zinc-blende AlP [F-43m] / r2SCAN meta-GGA / directionally averaged linear thermal expansion coefficient αL at 1000 K 4.8 ppm/°C / directionally averaged linear thermal expansion coefficient αL at 1300 K 4.9 ppm/°C
hexagonal Bi3(TeO6)(BO3) [P6_3, no. 173] / r2SCAN meta-GGA / stiffness coefficient c11 127 GPa / stiffness coefficient c12 37.5 GPa / stiffness coefficient c13 51.0 GPa / stiffness coefficient c33 99.7 GPa / stiffness coefficient c44 36.9 GPa
tetragonal copper indium aluminum selenide Cu2InAlSe4 [I-4, no. 82], temperature: 300, grain: 20 / r2SCAN+rVV10 / lattice contribution to the c-axis thermal conductivity at 300 K from Boltzmann transport theory at the r2SCAN level 5.44 W/m-K
rhombohedral Ba3Pt7Cu2 intermetallic [R-3m, no. 166] / r2SCAN meta-GGA / interband contribution to ε2 at 0.5 eV 27 / interband contribution to ε2 at 0.75 eV 19 / interband contribution to ε2 at 1 eV 18 / interband contribution to ε2 at 1.25 eV 21 / interband contribution to ε2 at 1.5 eV 33 / interband contribution to ε2 at 2 eV 26
monoclinic rubidium neodymium thulium telluride Rb3NdTm2Te6 [C2/m, no. 12] / r2SCAN+rVV10 / distance between the nearest thulium and tellurium atoms 3.07 angstrom / distance between the nearest neodymium and tellurium atoms 3.17 angstrom / distance between the nearest rubidium and tellurium atoms 3.56 angstrom
In(001) [I4/mmm]/CdO(100) [Fm-3m] interface / r2SCAN+rVV10 (remark: this method failed a lab check: work of separation) / ideal work of separation 0.993 J/m2
tetragonal Nb8Pd intermetallic [I4/mmm, no. 139] / r2SCAN meta-GGA (remark: metallic, and in good metals electrons carry most of the heat) / bulk-to-shear modulus ratio 3.62 / P-wave velocity VP 5.32 km/s / shear sound velocity 2.39 km/s / vm 2.70 km/s / T_Debye 308 K / amorphous limit of the lattice thermal conductivity 0.83 W/m-K
Cs2NiPu3O12 [P-1] / r2SCAN+U / net spin moment 0.33 μB/atom
GaP(110) [F-43m]/BiAlO3(11-20) [R3c] interface / r2SCAN+rVV10 / closest atomic contact across the interface 1.87 angstrom / interfacial dipole energy 0.139 eV
rhombohedral ordered YTe0.75Se0.25 [R-3m, no. 166] / r2SCAN+rVV10 / centre of gravity of the occupied Se 4p states with respect to the Fermi energy -5.39 eV
hexagonal MgSi4C4 [P-6m2, no. 187] / r2SCAN meta-GGA / crystal density 3.12 g cm⁻³ / cohesive energy Ec 5.81 eV atom⁻¹
monoclinic Ti2Pd3Cu2 intermetallic [C2/m, no. 12] / r2SCAN meta-GGA / Ti 3d contribution to N(EF) in states per eV per Ti atom 1.04 / Pd 4d contribution to N(EF) in states per eV per Pd atom 0.14 / Cu 3d contribution to N(EF) in states per eV per Cu atom 0.13
monoclinic hafnium niobium oxide HfNbO4 [P2_1/c, no. 14] / r2SCAN meta-GGA / ΔEf -3.21 eV atom⁻¹
rhombohedral calcium yttrium tin oxide CaY2SnO6 [R3, no. 146] / GGA-PBEsol / mean atomic volume 13.7 Å^3/atom
tetragonal NbFeRuZn intermetallic [I-4m2, no. 119] / r2SCAN meta-GGA / mean atomic volume 14.2 Å^3/atom
orthorhombic sodium indium gallium hydride Na2InGaH4 [Amm2, no. 38] / r2SCAN meta-GGA / lowest optical-branch frequency at the BZ center (negative for an imaginary mode) -47.86 cm^-1
monoclinic erbium silver tungsten oxide ErAgW2O8 [C2/m, no. 12] / r2SCAN meta-GGA / Vzz(Ag) -7.96 ×10²¹ V/m² / ηQ(Ag) 0.41
YScBiTe [R3m] / r2SCAN+rVV10 / net spin moment 0.18 μB/atom
hexagonal Mg6PdSn2 intermetallic [P-62m, no. 189] / r2SCAN meta-GGA / CIE L* 87 / a* (CIELAB colour) -1 / b* value 4 / C*ab 4
cubic Cu2Sn intermetallic [Fd-3m, no. 227] / r2SCAN meta-GGA / Cu–Cu nearest-neighbor distance 2.53 angstrom / distance between the nearest copper and tin atoms 2.97 angstrom
orthorhombic TlCuZrTeS2 [Cmcm, no. 63] / r2SCAN+rVV10 / interband contribution to ε2 at 0.5 eV 0.95 / interband contribution to ε2 at 0.75 eV 0.66 / interband contribution to ε2 at 1 eV 1.6 / interband contribution to ε2 at 1.25 eV 2.0 / interband contribution to ε2 at 1.5 eV 2.9 / interband contribution to ε2 at 2 eV 8.6
NbMnNi4 [C2/m] / r2SCAN meta-GGA / mean Bader basin volume V_Bader of Nb 12.6 Å³ / mean Bader basin volume V_Bader of Mn 10.8 Å³ / mean Bader basin volume V_Bader of Ni 12.3 Å³
Ac3NpP2N8 [P-3m1] / r2SCAN shifted to the HSE06 gap / theoretical blueshift of the absorption onset from the bandgap 0.56 eV / direct optical absorption onset E_onset at 10 μm⁻¹ 2.73 eV / direct contribution to the absorption coefficient at 589 nm 0.12 per μm / ideal PCE at 0.5 μm absorber thickness (direct transitions only) 12.8 %
Mg2Cd2S3Se [Cmm2] / SCAN+rVV10 (remark: doubtful: it includes the strain energy of another functional's geometry) / energy difference ΔE with respect to the Amm2 ordered configuration -1.031 meV per atom
monoclinic titanium zinc bromide Ti2ZnBr4 [C2/m, no. 12], in the Ti2HgBr4 lattice / TM / theoretical electronic band gap 0.20 eV
Ag(111) on SiO2(110) (rutile structure) / r2SCAN+rVV10 (remark: this method failed a lab check: a work of adhesion's change between two substrates) / ideal work of separation 0.69 J/m2 / W_adh (upper limit 2 × metal surface energy) 0.69 J/m2 / Young contact angle θY 116 deg; vs experiment: Ag on SiO2: work of adhesion 0.174 J/m² (1373 K, liquid metal, in He-5%H2, sessile drop)
cubic AgCoZnGa intermetallic [F-43m, no. 216] / MACE-MPA-0 (machine-learned potential) / mean atomic volume 14.2 Å^3/atom
cubic BaSrSnTiO6 [F-43m, no. 216] / GGA-PBEsol / Hill shear modulus 101.4 GPa / aggregate Young's modulus Y (VRH) 253.1 GPa / highest Γ-point phonon frequency of the simulation cell 785.0 cm^-1 / Poisson's ratio (Hill) 0.248 / polycrystalline longitudinal sound velocity 6.959 km/s / polycrystalline transverse sound velocity 4.026 km/s
orthorhombic BaSrPd2Tl4 intermetallic [Amm2, no. 38] / r2SCAN meta-GGA / mean atomic volume 26.8 Å^3/atom
orthorhombic Zn2NI [Pnma, no. 62], holes / r2SCAN + SOC / S (900 K, doping 1e+18 cm⁻³) 794 μV/K / S (900 K, doping 1e+19 cm⁻³) 596 μV/K / S (900 K, doping 1e+20 cm⁻³) 398 μV/K / S (900 K, doping 1e+21 cm⁻³) 206 μV/K
SnGe5Se5Te [P3m1] / TASK / hole conductivity effective mass (directional harmonic mean) 0.612 m_e
tetragonal SrPt4Al2 intermetallic [P4_2/mnm, no. 136] / a learned potential, on a structure that the potential relaxed and DFT didn't / mean atomic volume of the structure optimised with a machine-learned potential and not with DFT 17.19 Å^3/atom / MLFF formation energy E_form of the MLFF-optimised structure without DFT re-optimisation -0.855 eV atom⁻¹ / MLIP energy above competing phases (MLIP-relaxed structure, no DFT relaxation) 109 meV per atom